MoNiB [Pnma] by r2SCAN → bulk modulus B_0 310 GPa
F6NpTl2 [Cmcm, #63] by r²SCAN+U → ΔH_f -3.09 eV atom⁻¹
ScHfFe2Al4 [Pm] by r2SCAN → ΔH_f -0.33 eV atom⁻¹
columbite-type nickel metavanadate [Pbcn, #60] by HSE06, on the structure from r²SCAN+U → electronic dielectric constant 6.28
AsNiTa2 [P2_1/m, #11] by r2SCAN → bandwidth of hyperbolic dispersion 0.00 eV, chroma √(a*² + b*²) 3, lightness index L* 75.7, a* 3, yellowness (b*) 2, smallest eigenvalue of the plasma frequency tensor 2.83 eV
FNaO4SZn [C2/c, #15], holes by r²SCAN with spin–orbit coupling → Seebeck coefficient S at room temperature and doping concentration 1e+18 cm⁻³ 767 μV K⁻¹, Seebeck coefficient S at room temperature and doping concentration 1e+19 cm⁻³ 569 μV K⁻¹, Seebeck coefficient S at room temperature and doping concentration 1e+20 cm⁻³ 371 μV K⁻¹, Seebeck coefficient S at room temperature and doping concentration 1e+21 cm⁻³ 174 μV K⁻¹
CsGdSSe [P2/c, #13], 2/2 superlattice by PBEsol → average distance from S to its 3 nearest neighbors 2.771 Å, average distance from Se to its 3 nearest neighbors 2.894 Å
a-LaAlO3, F(O) by HSE06 (remark: this method missed its lab check; a learned potential made the glass; only 2 of 6 sites gave a value) → std. dev. over sites, vertical level vs. VBM, 0 → +1 0.84 eV
Ti2Fe4GaAl [P4/mmm] by r2SCAN → saturation magnetisation μ_0M_s 0.27 T, spin polarisation at the Fermi level -73 %
BaCaCrF7 (111) [P2/c, #13], terminated by F (out of 3 F) over 4 F, 2 F (out of 3 F) and CrF by r²SCAN+U → position of filled surface states above the valence band edge 1.62 eV, unoccupied surface-state position below the conduction band edge 0.11 eV, mean of the two principal surface stresses (tension positive) 0.4 N/m
cubic Ca(100)/orthorhombic AgCuS(010) interface, fit 3 by r²SCAN+rVV10 (remark: this method failed a lab check: work of separation) → ideal work of separation 3.07 J/m2
a-SnGeTeSe (atomic ratio Sn:Ge:Te:Se = 14:23:32:31) by r²SCAN+rVV10 (remark: a learned potential made the glass) → density (d) 5.225 g/cm^3, Young's modulus E 20.520 GPa, average coordination number Z 2.757, mean bond length 2.647 Å, formation energy per atom (E_form) -0.126 eV atom⁻¹
LaNb4O6 [P4/mmm, #123] by r2SCAN → bare plasma frequency ω_pl 3.23 eV, rms band velocity at the Fermi level 3.64 ×10⁵ m/s, ρλ 19.3 ×10⁻¹⁶ Ω m², lowest plasma frequency ω_p 2.04 eV, ω_p,max 3.69 eV, product of resistivity and electron mean free path along the most favourable axis 15.5 ×10⁻¹⁶ Ω m²
cubic HfO2(110)/antifluorite Na2Te(110) interface by r²SCAN+rVV10 → ideal work of separation 1.09 J/m2, minimum interfacial distance 2.27 Å, potential step due to the interface dipole -0.23 eV
dicobalt silicide (Co2Si) [Fm-3m, #225] by LDA → density of states within about 0.2 eV of the Fermi energy 1.490 states/eV per atom, average Fermi velocity 2.951 10⁵ m/s, spin polarization ratio near the Fermi energy -17.20 %, largest atomic spin magnetic moment 0.130 Bohr magnetons
double perovskite CrMn2O6Sb, at a temperature of 600 K by r²SCAN+U → cutoff frequency for 50% of the phonon heat transport 66 1/cm, cutoff frequency for 90% of the phonon heat transport 326 1/cm
Ba5Sr2Au2 [P-3m1] by r2SCAN → net magnetization 0.00 μ_B/atom
Ag(001)/W5Si3(101) stack by r²SCAN+rVV10 → ideal work of separation 2.44 J/m2, work of adhesion (lesser of the work of separation and twice the metal surface energy) 2.44 J/m2, equilibrium contact angle 27 °, interlayer distance at the interface 2.02 Å
AsAuC2Ta4 (11-20) [P-6m2, #187], t_film = 4.8 Å by PBEsol → computed energy gap 0.00 eV
tungsten sulfoselenide (WSeS) [P-6m2, #187] by r²SCAN+rVV10 → EFG tensor eigenvalue V_zz for Se -7.34 ×10²¹ V/m², Se quadrupolar asymmetry parameter η_Q 0.00, EFG tensor eigenvalue V_zz for S -5.24 ×10²¹ V/m², S quadrupolar asymmetry parameter η_Q 0.00, S NQCC (absolute value) 8.79 MHz, position of the highest-frequency peak in the sulfur NQR spectrum 4.40 MHz
P4SiSnZn2 [I-4, #82], V(Zn), 2c site (0, 0.5, 0.25) by r²SCAN with HSE06 band edges (remark: further charges may be stable) → ZPL position for electron capture by a center of charge +2 1.41 eV, lattice relaxation energy for electron capture by the +2 charge state 0.20 eV, average phonon energy ⟨ħω⟩ for electron trapping at a defect of charge +2 28 meV, lower bound to the Huang-Rhys S factor for electron capture at a centre in charge state +2 7.1, classical NMP barrier (e⁻ capture, initial charge state +2) 1.86 eV, luminescence band maximum for radiative capture of an electron by the defect with charge +2 1.22 eV
CrNi5Pt6 [Immm, #71] by r2SCAN → theoretical density 15.8 g/cm^3
AlBaFGe [P4/nmm, #129], Al 2p core electrons, reference: aluminium, in space group 225 by r2SCAN → E_B referred to the Fermi level 72.87 eV, core-level shift 0.17 eV, ΔBE (initial-state contribution) 0.10 eV, screening contribution to the core-level shift 0.07 eV
amorphous Ni54Ti27Zr19 by r2SCAN (remark: a learned potential made the glass) → mass per unit volume 7.15 g/cm^3
AlBN2 (11-20) [R3m, #160], t_film = 7.1 Å by vdW-DF-cx → surface ionization energy 4.89 eV
zirconium silicon sulfide (ZrSiS) [P4/nmm, #129] by r2SCAN → temperature coefficient of resistance (TCR) at room temperature 0.42 % per K, volume resistivity at 77 K 1.4 micro-ohm cm, ρ_wire (8 nm, 300 K, best of three axes) 62 micro-ohm cm, current-weighted carrier mean free path ℓ (300 K) 27 nm, Drude relaxation time at room temperature 40 fs, electronic thermal conductivity κ_e at room temperature estimated using the Wiedemann-Franz law 38 W/(m·K)
rhombohedral SbI3(0001)/hexagonal MoTe2(0001) interface, fit 2 by r²SCAN+rVV10 with HSE06 band edges → valence band offset of SbI3 with respect to MoTe2 -1.12 eV, conduction band offset of SbI3 with respect to MoTe2 -0.136 eV
cubic BeSe(110) covered by hexagonal Mn5Ge3(10-10) by r²SCAN+rVV10 with HSE06 band edges (remark: this method failed a lab check: a barrier's change between two metals on one substrate) → electron injection barrier 1.55 eV, hole injection barrier 1.78 eV
Rh3Ru [Cmmm, #65] by PBEsol (remark: without LO-TO splitting) → highest optical phonon frequency at Γ 241 1/cm
perovskite calcium zirconium sulfide [Pnma, #62], Nb(Zr) by r²SCAN with HSE06 band edges (remark: further charges may be stable) → ZPL energy for hole capture by the 0 charge state 1.44 eV, E_rel (h⁺ capture at q = 0) 0.30 eV, mean phonon energy E_ph for capture of a hole by the 0 charge state 40 meV, lower bound to the Huang-Rhys S factor for hole capture at a centre in charge state 0 7.5, classical nonradiative hole-trapping barrier (defect charge 0 before capture) 1.09 eV, peak emission energy E_em for hole capture at charge 0 (if radiative) 1.14 eV
Ba3CaS4 [Cmmm, #65] by r²SCAN+rVV10 → minimum calcium–sulfur bond distance d_min 2.99 Å, minimum barium–sulfur bond distance d_min 3.12 Å
ZnIn2Te3Se [P1], F on Te's site, site 1a at 0.64 0.14 0.26 by HSE06 → (1+/1-) charge transition level above the VBM 1.02 eV, (1+/1-) charge transition level below the CBM 0.63 eV